When Ta₅Mo₄Pt in P4/mmm is calculated with r2SCAN, the unit cell volume is 167.1 Å³ and the number of atoms in the cell is 10.